Calculations on Tl2CdCl4 in P4/mmm with DFT-HSE06 yield a calculated E_g of 3.41 eV.
Calculations on BaCa2Sb2 in P-3m1 with PBEsol+D3(BJ) yield a volume of 35.9 Å3/atom.